First-principles data

Q: What does DFT (r2SCAN) give for SrPdTeO6 (P312)?
A: The unit cell volume (9 atoms) is 126.7 Å³ and the volume per atom is 14.08 Å³.